Cu2GeTe2Se in Imm2
functional: r²SCAN+rVV10
remark: metallic, and in good metals electrons carry most of the heat
B/G ratio: 2.44
longitudinal sound velocity v_L: 3.99 km s⁻¹
transverse sound velocity: 2.06 km s⁻¹
mean sound velocity v_m: 2.30 km s⁻¹
Debye characteristic temperature: 236 K
lower limit of lattice thermal conductivity: 0.53 W/(m K)

TiTaCo3Ag in R3m, with the lattice vectors of TiTaCo3Cu
functional: PBEsol+DMFT
largest persistent d-electron local moment in the paramagnet: 0.194 Bohr magnetons
maximum short-time (τ = 0) d-shell moment: 1.638 Bohr magnetons
quasiparticle mass enhancement: 1.297

Cs2KRbPt2C4 in Cm, (010) in-plane biaxial strain of -1%
functional: GGA-PBEsol
lowest optical phonon frequency at Γ (imaginary shown as negative): 25.13 cm-1

cotunnite-type BaH2
functional: optB86b-vdW
net magnetic moment μ: 0.00 Bohr magnetons per atom

Sc2ZrZn2 in Cmcm
functional: r2SCAN meta-GGA
atomic volume: 19.5 Å³/atom

SnSi in F-43m, temperature: 300
functional: HSE06 hybrid DFT
BTE-calculated κ_latt in the direction of easiest heat flow at 300 K (DFT-HSE06): 88.12 W/(m K)
HSE06-BTE average κ_lat at 300 K with no isotope scattering: 116.07 W/(m K)
four-phonon scattering rate normalized to the total rate for heat-carrying phonons at 300 K (BTE at the HSE06 level): 16.2 %
phonon mean free path at 50% cumulative lattice thermal conductivity at 300 K (BTE, HSE06): 806.2 nm
lattice contribution to the a-axis thermal conductivity at 300 K (HSE06 + BTE): 88.12 W/(m K)
bb component of the lattice thermal conductivity tensor at 300 K (BTE with HSE06 force constants): 88.12 W/(m K)

zinc-blende AlP in F-43m, +4.5% shear strain between [110] and [001]
functional: HISS
calculated lowest direct bandgap: 4.386 eV
expt.: unstrained AlP (zincblende, F-43m): smallest direct gap = 3.62 eV (300 K, excitonic gap, photoluminescence)

RuSbO4 in I41md, 600 K
functional: r2SCAN meta-GGA
3rd-order/2nd-order force ratio in percent for thermal displacements with classical statistics: 18
Γ_4ph as a percentage of Γ_total for heat-carrying phonons: 6
tunnelling contribution as a percentage of thermal conductivity: 4